r2SCAN+rVV10 shifted to the HSE06 gap predicts that Fr2KYAt6 [#225] has a refractive index extrapolated to infinite wavelength of 1.97, an optical permittivity ε_opt of 3.88, a refractive index at 589 nm of 2.06, an Abbe number Vd of 14, a threshold energy for direct absorption of 1 per micrometer of 3.78 eV and a calculated onset energy in excess of the band gap Eg of 0.24 eV.
r2SCAN+rVV10 shifted to the HSE06 gap gives GeP2 (germanium diphosphide) [#55] a refractive index extrapolated to infinite wavelength of 3.23, an optical permittivity ε_opt of 10.5, a refractive index at 589 nm of 3.66, an optical birefringence (λ → ∞) of 0.065, a birefringence at 589 nm of 0.063 and a threshold energy for direct absorption of 1 per micrometer of 1.85 eV.
r2SCAN shifted to the HSE06 gap predicts that Rb2EuF6 [#164] has a refractive index extrapolated to infinite wavelength of 1.65, an optical permittivity ε_opt of 2.71, a refractive index at 589 nm of 1.79, an optical birefringence (λ → ∞) of 0.097, a birefringence at 589 nm of 0.207 and a threshold energy for direct absorption of 1 per micrometer of 2.18 eV.
r2SCAN shifted to the HSE06 gap predicts that RbP2IO8 [#12] has a refractive index extrapolated to infinite wavelength of 1.89, an optical permittivity ε_opt of 3.57, a refractive index at 589 nm of 1.97, an optical birefringence (λ → ∞) of 0.102, a birefringence at 589 nm of 0.128 and an Abbe number Vd of 15.
r2SCAN shifted to the HSE06 gap with spin–orbit coupling gives C6H16Cl4N2Pb [#14] a refractive index extrapolated to infinite wavelength of 1.76, an optical permittivity ε_opt of 3.08, a refractive index at 589 nm of 1.81, an optical birefringence (λ → ∞) of 0.043, a birefringence at 589 nm of 0.060 and an Abbe number Vd of 17.
r2SCAN shifted to the HSE06 gap with spin–orbit coupling gives YBi3Se6 [#11] a refractive index extrapolated to infinite wavelength of 3.74, an optical permittivity ε_opt of 14.0, a refractive index at 589 nm of 4.35, an optical birefringence (λ → ∞) of 0.176, a birefringence at 589 nm of 0.810 and a threshold energy for direct absorption of 1 per micrometer of 0.99 eV.
r2SCAN shifted to the HSE06 gap predicts that LuBi2O4Br [#123] has a refractive index extrapolated to infinite wavelength of 2.28, an optical permittivity ε_opt of 5.20, a refractive index at 589 nm of 2.37, an optical birefringence (λ → ∞) of 0.075, a birefringence at 589 nm of 0.074 and a threshold energy for direct absorption of 1 per micrometer of 3.07 eV.
r2SCAN shifted to the HSE06 gap predicts that B3 beryllium sulphide has a refractive index extrapolated to infinite wavelength of 2.22, an optical permittivity ε_opt of 4.92, a refractive index at 589 nm of 2.27, an Abbe number Vd of 33, a threshold energy for direct absorption of 1 per micrometer of 6.79 eV and a calculated onset energy in excess of the band gap Eg of 2.71 eV.
r2SCAN shifted to the HSE06 gap predicts that Lu3(SeO3)4F [#173] has a refractive index extrapolated to infinite wavelength of 1.82, an optical permittivity ε_opt of 3.30, a refractive index at 589 nm of 1.84, an optical birefringence (λ → ∞) of 0.028, a birefringence at 589 nm of 0.029 and an Abbe number Vd of 44.
r2SCAN+rVV10 shifted to the HSE06 gap predicts that ordered Rb0.5Li0.5AgBr2 [#23] has a refractive index extrapolated to infinite wavelength of 1.90, an optical permittivity ε_opt of 3.62, a refractive index at 589 nm of 1.96, an optical birefringence (λ → ∞) of 0.116, a birefringence at 589 nm of 0.128 and a threshold energy for direct absorption of 1 per micrometer of 3.75 eV.
r2SCAN+U shifted to the HSE06 gap gives Ni2PdTiO6 [#146] a refractive index extrapolated to infinite wavelength of 2.72, an optical permittivity ε_opt of 7.42, a refractive index at 589 nm of 3.13, an optical birefringence (λ → ∞) of 0.010, a birefringence at 589 nm of 0.088 and a threshold energy for direct absorption of 1 per micrometer of 2.30 eV.
r2SCAN+rVV10 shifted to the HSE06 gap gives C4H10Bi [P21/c] a refractive index extrapolated to infinite wavelength of 1.98, an optical permittivity ε_opt of 3.91, a refractive index at 589 nm of 2.09, an optical birefringence (λ → ∞) of 0.113, a birefringence at 589 nm of 0.196 and an Abbe number Vd of 10.
r2SCAN+U+rVV10 shifted to the HSE06 gap predicts that Ti3AtCl7 [#8] has a refractive index extrapolated to infinite wavelength of 2.19, an optical permittivity ε_opt of 4.79, a refractive index at 589 nm of 1.94, an optical birefringence (λ → ∞) of 0.516, a birefringence at 589 nm of 0.762 and a threshold energy for direct absorption of 1 per micrometer of 1.29 eV.
r2SCAN+rVV10 shifted to the HSE06 gap gives Fr2LiH3 [#63] a refractive index extrapolated to infinite wavelength of 1.80, an optical permittivity ε_opt of 3.25, a refractive index at 589 nm of 1.87, an optical birefringence (λ → ∞) of 0.002, a birefringence at 589 nm of 0.002 and an Abbe number Vd of 17.
r2SCAN shifted to the HSE06 gap gives KNaP3 [#69] a refractive index extrapolated to infinite wavelength of 2.75, an optical permittivity ε_opt of 7.57, a refractive index at 589 nm of 3.53, an optical birefringence (λ → ∞) of 0.928, a birefringence at 589 nm of 1.224 and a threshold energy for direct absorption of 1 per micrometer of 1.57 eV.
r2SCAN+U shifted to the HSE06 gap predicts that Sc3CrO6 [#148] has a refractive index extrapolated to infinite wavelength of 2.00, an optical permittivity ε_opt of 4.02, a refractive index at 589 nm of 2.04, an optical birefringence (λ → ∞) of 0.011, a birefringence at 589 nm of 0.011 and an Abbe number Vd of 40.
r2SCAN+rVV10 shifted to the HSE06 gap gives ordered ZrTe0.5Se1.5 [#12] a refractive index extrapolated to infinite wavelength of 3.62, an optical permittivity ε_opt of 13.1, a refractive index at 589 nm of 3.37, an optical birefringence (λ → ∞) of 0.909, a birefringence at 589 nm of 0.630 and a threshold energy for direct absorption of 1 per micrometer of 0.92 eV.
r2SCAN shifted to the HSE06 gap predicts that RbPuO(PO4) [#15] has a refractive index extrapolated to infinite wavelength of 1.83, an optical permittivity ε_opt of 3.34, a refractive index at 589 nm of 1.90, an optical birefringence (λ → ∞) of 0.345, a birefringence at 589 nm of 0.466 and a threshold energy for direct absorption of 1 per micrometer of 3.09 eV.
r2SCAN+rVV10 shifted to the HSE06 gap gives C12H8N6O2S [#15] a refractive index extrapolated to infinite wavelength of 1.87, an optical permittivity ε_opt of 3.48, a refractive index at 589 nm of 1.93, an optical birefringence (λ → ∞) of 0.297, a birefringence at 589 nm of 0.332 and an Abbe number Vd of 17.
r2SCAN+rVV10 shifted to the HSE06 gap predicts that Li4SmTm3Te8 [#166] has a refractive index extrapolated to infinite wavelength of 2.77, an optical permittivity ε_opt of 7.68, a refractive index at 589 nm of 3.15, an optical birefringence (λ → ∞) of 0.139, a birefringence at 589 nm of 0.275 and a threshold energy for direct absorption of 1 per micrometer of 2.78 eV.
r2SCAN shifted to the HSE06 gap predicts that Sr3Ir2O9 [#167] has a refractive index extrapolated to infinite wavelength of 2.48, an optical permittivity ε_opt of 6.16, a refractive index at 589 nm of 3.04, an optical birefringence (λ → ∞) of 0.060, a birefringence at 589 nm of 0.374 and a threshold energy for direct absorption of 1 per micrometer of 2.25 eV.
r2SCAN shifted to the HSE06 gap predicts that KNbWO6 [#46] has a refractive index extrapolated to infinite wavelength of 2.03, an optical permittivity ε_opt of 4.14, a refractive index at 589 nm of 2.10, an optical birefringence (λ → ∞) of 0.107, a birefringence at 589 nm of 0.126 and an Abbe number Vd of 21.
r2SCAN+rVV10 shifted to the HSE06 gap predicts that Rb4HgBi2 [#166] has a refractive index extrapolated to infinite wavelength of 2.56, an optical permittivity ε_opt of 6.57, a refractive index at 589 nm of 3.78, an optical birefringence (λ → ∞) of 0.828, a birefringence at 589 nm of 2.923 and a threshold energy for direct absorption of 1 per micrometer of 1.52 eV.
r2SCAN+rVV10 shifted to the HSE06 gap gives Cu2CdI4 [#111] a refractive index extrapolated to infinite wavelength of 2.22, an optical permittivity ε_opt of 4.91, a refractive index at 589 nm of 2.35, an optical birefringence (λ → ∞) of 0.009, a birefringence at 589 nm of 0.006 and a threshold energy for direct absorption of 1 per micrometer of 2.46 eV.
r2SCAN+U shifted to the HSE06 gap predicts that BaSnVF6 [P1] has a refractive index extrapolated to infinite wavelength of 1.70, an optical permittivity ε_opt of 2.88, a refractive index at 589 nm of 1.73, an optical birefringence (λ → ∞) of 0.046, a birefringence at 589 nm of 0.050 and an Abbe number Vd of 29.
r2SCAN+rVV10 shifted to the HSE06 gap predicts that KNbCl6 (potassium hexachloroniobate(V)) [#15] has a refractive index extrapolated to infinite wavelength of 2.05, an optical permittivity ε_opt of 4.22, a refractive index at 589 nm of 2.19, an optical birefringence (λ → ∞) of 0.025, a birefringence at 589 nm of 0.043 and an Abbe number Vd of 9.1.
r2SCAN+U shifted to the HSE06 gap predicts that Ba3MnSn2O9 [#164] has a refractive index extrapolated to infinite wavelength of 2.23, an optical permittivity ε_opt of 4.97, a refractive index at 589 nm of 2.38, an optical birefringence (λ → ∞) of 0.005, a birefringence at 589 nm of 0.019 and a threshold energy for direct absorption of 1 per micrometer of 2.68 eV.
r2SCAN+rVV10 shifted to the HSE06 gap gives C10H10AgBF4N4S [#18] a refractive index extrapolated to infinite wavelength of 1.74, an optical permittivity ε_opt of 3.03, a refractive index at 589 nm of 1.78, an optical birefringence (λ → ∞) of 0.090, a birefringence at 589 nm of 0.095 and an Abbe number Vd of 24.
r2SCAN shifted to the HSE06 gap predicts that Na2HTeSO5F3 [#14] has a refractive index extrapolated to infinite wavelength of 1.62, an optical permittivity ε_opt of 2.62, a refractive index at 589 nm of 1.64, an optical birefringence (λ → ∞) of 0.078, a birefringence at 589 nm of 0.088 and an Abbe number Vd of 46.
r2SCAN shifted to the HSE06 gap predicts that calcite-type zinc carbonate has a refractive index extrapolated to infinite wavelength of 1.76, an optical permittivity ε_opt of 3.10, a refractive index at 589 nm of 1.78, an optical birefringence (λ → ∞) of 0.206, a birefringence at 589 nm of 0.216 and an Abbe number Vd of 61. Experiment gives it a refractive index of 1.7 and a size of the birefringence of 0.228 (smithsonite, at 589 nm).
r2SCAN shifted to the HSE06 gap gives Ba2Ag(PO4)2 [#12] a refractive index extrapolated to infinite wavelength of 1.82, an optical permittivity ε_opt of 3.30, a refractive index at 589 nm of 2.22, an optical birefringence (λ → ∞) of 0.357, a birefringence at 589 nm of 1.224 and a threshold energy for direct absorption of 1 per micrometer of 2.29 eV.
r2SCAN shifted to the HSE06 gap with spin–orbit coupling gives RbBiClF3 [C2/m] a refractive index extrapolated to infinite wavelength of 1.68, an optical permittivity ε_opt of 2.81, a refractive index at 589 nm of 1.71, an optical birefringence (λ → ∞) of 0.077, a birefringence at 589 nm of 0.088 and an Abbe number Vd of 26.